{"formula": "Hf3Pb", "sg": "R3m", "xc": "r2SCAN", "volume of the unit cell (hexagonal axes) [Å³]": 278.5, "number of formula units Z": 3, "volume per atom [Å³]": 23.21}